{"compound": "orthorhombic aluminum oxide chloride", "space_group": "Pmmn", "method": "r2SCAN+rVV10 and r2SCAN", "Fröhlich polaron constant α of conduction electrons": 1.51, "electron polaron binding energy Ep [meV]": 116, "polaron effective mass m*p (electron) [m_e]": 0.52, "hole Fröhlich coupling constant": 3.94, "hole polaron binding energy [meV]": 312}
{"compound": "orthorhombic Ba2SmInSe5", "space_group": "Cmc2_1", "method": "r2SCAN+rVV10 and r2SCAN", "Fröhlich polaron constant α of conduction electrons": 1.12, "electron polaron binding energy Ep [meV]": 24, "polaron effective mass m*p (electron) [m_e]": 0.30, "hole Fröhlich coupling constant": 2.02, "hole polaron binding energy [meV]": 44, "hole polaron effective mass [m_e]": 1.2}
{"compound": "monoclinic TeOF2", "space_group": "P2_1", "method": "DFT-r2SCAN", "Fröhlich polaron constant α of conduction electrons": 6.35, "hole Fröhlich coupling constant": 7.78, "average LO phonon energy [meV]": 45}
{"compound": "cubic perovskite AgZnF3", "method": "DFT-r2SCAN", "Fröhlich polaron constant α of conduction electrons": 4.89, "electron polaron binding energy Ep [meV]": 159, "polaron effective mass m*p (electron) [m_e]": 1.6, "hole Fröhlich coupling constant": 10.7, "average LO phonon energy [meV]": 30}
{"compound": "orthorhombic AgCuIn2Sn2S8", "space_group": "Imm2", "method": "DFT-r2SCAN", "Fröhlich polaron constant α of conduction electrons": 0.426, "electron polaron binding energy Ep [meV]": 14, "polaron effective mass m*p (electron) [m_e]": 0.19, "average LO phonon energy [meV]": 33}
{"compound": "apatite-type Sr5V3O12Br", "method": "DFT-r2SCAN", "Fröhlich polaron constant α of conduction electrons": 13.3, "average LO phonon energy [meV]": 40}
{"compound": "scheelite-type hafnium orthosilicate", "method": "DFT-r2SCAN", "Fröhlich polaron constant α of conduction electrons": 6.34, "hole Fröhlich coupling constant": 3.99, "hole polaron binding energy [meV]": 337, "average LO phonon energy [meV]": 80}
{"compound": "SiP2Se6", "space_group": "R3", "method": "r2SCAN+rVV10 and r2SCAN", "Fröhlich polaron constant α of conduction electrons": 0.329, "electron polaron binding energy Ep [meV]": 10, "polaron effective mass m*p (electron) [m_e]": 0.26, "average LO phonon energy [meV]": 31}